Simulation summary

r²SCAN+U gives SrCo2(AsO4)2 (No. 2) a bulk over shear modulus of 2.06, a longitudinal sound speed of 5.01 km/s, a transverse sound speed of 2.72 km/s, a mean sound speed of 3.03 km/s, a Debye temperature of 386 K and a minimum lattice thermal conductivity of 1.1 W/(m K).
r²SCAN shifted to the HSE06 gap predicts that InOF (No. 57) has a refractive index at 589 nm (along a) of 1.81, a refractive index at 589 nm (along b) of 1.89 and a refractive index at 589 nm (along c) of 1.84.
r2SCAN meta-GGA gives SrBe3O4 (No. 190) (at a temperature of 600 K) a frequency below which heat is carried in 100 nm grains (50%) of 336 cm-1 and a frequency below which heat is carried in 100 nm grains (90%) of 637 cm-1.
HSE06 hybrid DFT gives zinc-blende ZnSe (No. 216) an electronic permittivity of 6.03, a refractive index of 2.46, a birefringence of 0.000, a reflectance below the gap of 0.177 and an electronic polarisability of 6.80 Å³ per formula unit. Experiment gives ZnSe (F-43m) an electronic permittivity of 5.9 (cubic) and a refractive index of 2.44 (at 2300 nm).
HSE06 hybrid DFT predicts that α-Li3CrF6 has a sizes of the largest moments within atomic spheres (Cr) of 2.42 μB.
r²SCAN+rVV10 gives Tl2PbTeCl2 (No. 139) a formation energy of -0.92 eV/atom.
r2SCAN meta-GGA gives RbGe3NbO9 (No. 188) a largest Pockels coefficient of 0.89 pm/V, a largest n3r of 4.67 pm/V and a largest n3r over the permittivity along the field of 0.55 pm/V.
PET-OMat-S+D3(BJ) (machine-learned potential) predicts that CaMgBiI (No. 166) has a lowest optical phonon at the zone centre (negative if imaginary) of 33.62 cm⁻¹.